{"compound": "BaNiGa2", "space_group": "Cmcm", "method": "DFT-r2SCAN", "unit cell volume (Z = 4) [Å³]": 350.9}